DFT results

formula & symmetry & method & remark & total magnetic moment per formula unit [μB] \\
\hline
HfFePtAl & F-43m & PBEsol & other calculations of this phase find no net moment & 1.00 \\
BiBr₂Cl & Cmcm & HSE06+D3 & - & 0.00 \\
Nb2Te & P4/nmm & optB86b-vdW & - & 0.00 \\
CoIn4Cu5 & P3m1 & PBEsol & another spin order may be lower & 1.26 \\
CuScHfS₄ & P3m1 & r²SCAN+rVV10 & - & 0.00 \\
Co₃Pt & I4/mmm & HSE06 & - & 6.17 \\
LaAgCd & P-62m & r²SCAN & - & 0.00 \\
NiCu₃Zn₂ & Pmmm & r²SCAN & - & 0.00 \\
Nb2CrFe3 & P63/mmc & r²SCAN & doubtful & 5.71 \\
MnGeO₃ & R3c & mBJ & not the ground state & 5.0 \\
PbVGe₂ & P4/mmm & PBEsol & another spin order may be lower & 1.53 \\
AgGaSe₂ & P-4m2 & r²SCAN+rVV10 & - & 0.00 \\
Mn₂Ag₅Ga & P2/m & PBEsol & - & 0.00 \\
CsRbCdSnTe₄ & Fdd2 & r²SCAN+rVV10 & - & 0.00 \\
Ti2BC & Cmcm & r²SCAN & - & 0.00 \\
PdCu₂ & I4/mmm & PBEsol & - & 0.00 \\
TiP₂S₆ & R3 & r²SCAN & - & 0.00 \\
NbMo2Se4S2 & R3m & r²SCAN+rVV10 & - & 0.00 \\
KTbTe₂ & R-3m & r²SCAN & 4f moments left out & 0.00 \\
Mg5Ti3Ni2 & P4/mmm & PBE & - & 0.00 \\
NaSnI₃ & R3c & r²SCAN+rVV10 & - & 0.00 \\
HfNAt & Pmmn & r²SCAN+D4 & - & 0.00 \\
CsNiCrF6 & Imma & PBE+U & - & 0.00 \\
Ta₂Ni₂SiP & Pmc2₁ & PBE & - & 0.00 \\
Hf₄AuH₃ & P-4m2 & r²SCAN & - & 0.00 \\
Ta₃C₂ & Fddd & r²SCAN & - & 0.00 \\
MnHgBr₂ & C2/m & PBEsol & - & 0.00 \\
NaScCu₂P₂ & P-3m1 & r²SCAN & - & 0.00 \\
K₂Hf₂S₅ & C2/m & r²SCAN+rVV10 & - & 0.00 \\
La2MnTiO6 & P21/c & r²SCAN+U & - & 0.00 \\
Co₂Si & Fm-3m & PBE & other calculations of this phase find no net moment & 0.57 \\
Li2CaUTe4 & P2/m & r²SCAN+rVV10 & - & 0.00 \\